| crystal | space group | case | functional | result | expt. |
|---|---|---|---|---|---|
| barium erbium oxide (Ba$_3$Er$_4$O$_9$) | P3 | - | r2SCAN meta-GGA | density ρ 7.50 g/cm^3; energy relative to competing phases 102 meV atom⁻¹ | - |
| strontium bismuth oxide (SrBi$_2$O$_6$) | P$\bar{3}$1m | - | DFT (PBE) | density ρ 6.67 g/cm^3; energy relative to competing phases 12 meV atom⁻¹; atomization energy per atom 4.18 eV/atom | - |
| CuAs2Cl | P21/m | - | r2SCAN meta-GGA | density ρ 4.56 g/cm^3; energy relative to competing phases 6 meV atom⁻¹; atomization energy per atom 3.06 eV/atom | - |
| La-Pt-Ga compound LaPtGa | Pnma | - | r2SCAN meta-GGA | density ρ 10.35 g/cm^3; atomization energy per atom 5.27 eV/atom; D(E$_F$) 0.504 per eV per atom | - |
| Sc-Pt-Al compound ScPtAl | Pnma | - | DFT (PBE) | density ρ 8.33 g/cm^3; energy relative to competing phases -91 meV atom⁻¹; atomization energy per atom 5.51 eV/atom; D(E$_F$) 0.50 per eV per atom | - |
| B2 ZrPd | Pm$\bar{3}$m | nonmagnetic calculation | r2SCAN meta-GGA | density ρ 8.82 g/cm^3; atomization energy per atom 5.46 eV/atom; D(E$_F$) 1.088 per eV per atom | - |
| Ga$_4$B$_9$N$_9$Se$_4$ | R$\bar{3}$m | - | r²SCAN+rVV10 | density ρ 3.73 g/cm^3; energy relative to competing phases 7 meV atom⁻¹; atomization energy per atom 5.90 eV/atom | - |
| sodium manganese selenide (NaMnSe$_2$) | I$\bar{4}$2d | - | DFT (PBE) | density ρ 4.00 g/cm^3; energy relative to competing phases 105 meV atom⁻¹; atomization energy per atom 3.19 eV/atom; D(E$_F$) 0.14 per eV per atom | - |
| Ba-Hg-Bi compound Ba$_2$HgBi$_6$ | Fm$\bar{3}$m | - | r²SCAN+rVV10 | density ρ 9.18 g/cm^3; atomization energy per atom 2.70 eV/atom; D(E$_F$) 0.529 per eV per atom | - |
| lithium indium fluoride (LiInF$_4$) | Cmmm | - | DFT (PBEsol) | density ρ 4.493 g/cm^3; mean nearest-neighbor separation 2.011 Å; mean Li–neighbor distance (2 nearest neighbors) 2.003 Å | - |
| 1T-LiTiSe$_2$ | - | - | r2SCAN meta-GGA | density ρ 4.70 g/cm^3; energy relative to competing phases -28 meV atom⁻¹; atomization energy per atom 4.25 eV/atom; D(E$_F$) 0.26 per eV per atom | - |
| niobium vanadium oxide (NbVO$_2$) | R$\bar{3}$m | nonmagnetic calculation | r2SCAN meta-GGA | density ρ 6.53 g/cm^3; atomization energy per atom 6.37 eV/atom; D(E$_F$) 0.53 per eV per atom | - |
| ZnHf(BO$_3$)$_2$ | R$\bar{3}$ | - | DFT (PBE) | density ρ 5.90 g/cm^3; energy relative to competing phases 40 meV atom⁻¹; atomization energy per atom 6.38 eV/atom | - |
| K-Hg compound KHg | P$\bar{1}$ | - | r2SCAN meta-GGA | density ρ 5.32 g/cm^3; atomization energy per atom 0.92 eV/atom; D(E$_F$) 0.37 per eV per atom | density 5.41 g/cm³ (KHg type, triclinic, X-ray density, calculated from measured cell) |
| Si$_4$P$_3$H$_7$ | R3 | - | r2SCAN meta-GGA | density ρ 1.52 g/cm^3; atomization energy per atom 3.28 eV/atom | - |
| sodium cobalt oxide (Na$_4$Co$_5$O$_9$) | C2/m | - | r²SCAN+U | density ρ 5.10 g/cm^3; energy relative to competing phases 62 meV atom⁻¹; D(E$_F$) 0.12 per eV per atom | - |